Within r²SCAN, an orthorhombic Ag2O4S(001) slab (2 O termination above Ag2S) is found to have an onset of empty surface states below the bulk CB edge of 0.14 eV and a half the trace of the surface stress tensor (tensile positive) of 1.9 N/m.

Within r2SCAN+U, the (0001) surface of Ba3CoSb2O9 in P63/mmc (ending in half a plane of Co over BaO3) is found to have an onset of empty surface states below the bulk CB edge of 0.35 eV and a half the trace of the surface stress tensor (tensile positive) of -1.5 N/m.

The (10-10) surface of AgZnScF6 in P-31c (ending in Zn (out of ZnSc) over half a plane of F, half a plane of F, Sc (out of ZnSc) and Ag2F4) was studied in r²SCAN, where its onset of empty surface states below the bulk CB edge equals 0.39 eV and its half the trace of the surface stress tensor (tensile positive) equals -0.2 N/m.

Within r2SCAN+U, a La2Ni2O5(011) slab in #15 (O termination above 2 O) is found to have an onset of empty surface states below the bulk CB edge of 0.78 eV and a half the trace of the surface stress tensor (tensile positive) of 0.2 N/m.

a Ca4P2Te(110) slab in #122 (half a layer of Ca termination above P, Ca, Te, Ca, P, 2 Ca and P) was studied in r2SCAN+rVV10, where its onset of empty surface states below the bulk CB edge equals 0.40 eV and its half the trace of the surface stress tensor (tensile positive) equals 0.4 N/m.

a Ca4GeN4(010) slab in #2 (Ca termination above Ca and N) was studied in r²SCAN (remark: The ionisation energy lies outside the usual range, so it may be wrong), where its onset of empty surface states below the bulk CB edge equals 1.42 eV and its half the trace of the surface stress tensor (tensile positive) equals 0.2 N/m.

Within r²SCAN, a double perovskite La2MgO6Pt(111) slab (O termination above 3 O) is found to have an onset of empty surface states below the bulk CB edge of 1.65 eV and a half the trace of the surface stress tensor (tensile positive) of 1.4 N/m.